DFT results

Formula  Space group  Method  Average interband contribution to Im(ε) in the 800–2500 nm range
Ta4Ir5  #139  r²SCAN  27
Rh8Pt2Sn  #12  r²SCAN  108
NiRu2IrAl4  #166  r²SCAN  19
ordered Zr0.5Ti2.5Mn2  #123  r²SCAN  41